According to DFT (r2SCAN), K3OsNb2O9 (potassium osmium niobium oxide) (P63/mmc) has a maximum on-site magnetic moment of 1.03 μB, a saturation magnetisation μ_0M_s of 0.00 T and a ferromagnetic stabilization energy relative to the lowest competing magnetic order of -197 meV per magnetic atom.
According to r2SCAN+rVV10, La0.36Si0.34Al0.3O1.32N0.233 glass (remark: a learned potential made the glass; this method failed its lab check; its conductivities tend to be low) has a thermal conductivity at 600 K from Allen-Feldman theory of 0.857 W/m-K.